[r2SCAN+rVV10] MgTl2S2 (Ibam, no. 72): unit cell volume = 534.0 Å³, number of formula units Z = 4, volume per atom = 26.70 Å³